First-principles data

Compound	Space group	Theory	Remark	Result	experiment
Hf3Rh3Ge2Si	P-62m	r2SCAN meta-GGA	-	volume 16.0 A^3/atom	-
LiBeMoO₃	Pc, monoclinic	r²SCAN+U	-	volume 8.9 A^3/atom	-
TiS₂	I4₁/amd, tetragonal	DFT-LDA	doubtful: it includes the strain energy of another functional's geometry	formation energy from the elements -1.28 eV per atom	TiS2 (A (low-temperature solid), P-3m1): formation enthalpy = -407.1 kJ/mol (298 K)
CeAuSb₂	P4/nmm, tetragonal	r2SCAN meta-GGA	-	formation energy from the elements -0.80 eV per atom	-